RuIn3 (P42/mnm) by r2SCAN+D3(BJ)-ATM → unit-cell volume (Z = 4) 356.1 Å³
orthorhombic Ni$_5$Pd$_3$Cu$_4$Sn$_4$ (Pmmm, No. 47) by r2SCAN+rVV10 → unit cell volume (Z = 1) 219.9 Å³
Al2 Ga1 In1 S6 (R3) by DFT (PBEsol) → conventional cell volume (hexagonal axes) 551.6 Å³, number of formula units Z 3
Ba3MgAu5 (P-62m) by DFT (r2SCAN) → unit cell volume (Z = 1) 260.7 Å³
tetragonal TaV$_4$Sb$_4$ (I4/m, No. 87) by r2SCAN+rVV10 → unit-cell volume (18 atoms) 350.3 Å³
Bi2In2Te3S3 (Pm) by HSE06+D3(BJ) → conventional cell volume 271.6 Å³, number of atoms in the cell 10
orthorhombic YPtSi$_2$ (Cmcm, No. 63) by DFT (PBEsol) → unit cell volume 284.6 Å³, number of formula units Z 4
monoclinic MgAl$_2$F$_8$ (C2/m, No. 12) by PET-MAD-S 1.6+D3(BJ) (machine-learned potential) → volume of the unit cell (Z = 2) 299.0 Å³, volume per atom 13.59 Å³
rhombohedral SmOH (R$\bar{3}$m, No. 166) by DFT (PBEsol) → volume of the conventional unit cell (hexagonal axes, 18 atoms) 237.7 Å³, volume per atom 13.21 Å³
orthorhombic Sc$_3$InB$_2$N$_6$ (Amm2, No. 38) by DFT (r2SCAN) → unit-cell volume 261.6 Å³, number of formula units Z 2
trigonal CoPtW$_2$P$_4$ (P$\bar{3}$m1, No. 164) by OFR2 → cell volume (8 atoms) 111.9 Å³, volume per atom 13.99 Å³
cubic LuAgCuAl (F$\bar{4}$3m, No. 216) by SCAN → cell volume V (16 atoms) 271.1 Å³, volume per atom 16.94 Å³
orthorhombic CoWP (Pnma, No. 62) by DFT (PBEsol) → unit cell volume 142.0 Å³, number of formula units Z 4
cubic Ca$_3$Sc$_2$Ti$_3$O$_{12}$ (Ia$\bar{3}$d, No. 230) by DFT (r2SCAN) → cell volume V 2034 Å³, number of atoms in the cell 160, volume per atom 12.71 Å³
K2PaU2Se6 (C2/m) by r2SCAN+rVV10 → cell volume 712.6 Å³, number of atoms in the cell 22
cubic WSTe (F$\bar{4}$3m, No. 216) by DFT (r2SCAN) → unit cell volume (Z = 16) 1088 Å³, volume per atom 22.67 Å³